Crystal & Method & Remark & Calculated band gap E$_{g}$ excluding band-tail states [eV] \\
\hline
amorphous As35Si9Te41.4Se14.6 & hybrid DFT (HSE06) & a learned potential made the glass & 1.617 \\